Task: estimate the r2SCAN+rVV10 result for GeSb2Te4 (space group R3m) (+1% biaxial strain in the (0001) plane).
Answer: lowest optical phonon at the zone centre (negative if imaginary) 34.86 cm⁻¹

Q: What does MACE-MPA-0 (machine-learned potential) give for Cu6TaVZn4 (space group I4/mmm, no. 139) (at a pressure of 15 GPa)?
A: The lowest optical phonon at the zone centre (negative if imaginary) is 91.34 cm⁻¹.

Q: What does hybrid DFT (HSE06) give for Rh5W3 (space group Amm2, no. 38)?
A: The lowest optical phonon at the zone centre (negative if imaginary) is 100.1 cm⁻¹.

Task: estimate the SevenNet-0 (machine-learned potential) result for AuF4Sc (space group P4/mmm, no. 123).
Answer: lowest optical phonon at the zone centre (negative if imaginary) 34.56 cm⁻¹

Q: What does PET-OMat-S (machine-learned potential) give for CsRbBa2P2 (space group P-4m2)?
A: The lowest optical phonon at the zone centre (negative if imaginary) is 32.01 cm⁻¹.

Q: What does GFN1-xTB (tight binding) give for PbGe5Si2 (space group Pmm2)?
A: The lowest optical phonon at the zone centre (negative if imaginary) is 20.27 cm⁻¹.

Q: What does PET-OMat-S (machine-learned potential) give for α′-CoFe ((111) biaxial strain, ε = -2%)?
A: The lowest optical phonon at the zone centre (negative if imaginary) is 234.6 cm⁻¹.

Q: What does DFT-PBEsol give for CoFe2Ni2Pt (space group P4mm, no. 99) ((110) biaxial strain, ε = -1.6%)?
A: The lowest optical phonon at the zone centre (negative if imaginary) is 80.29 cm⁻¹.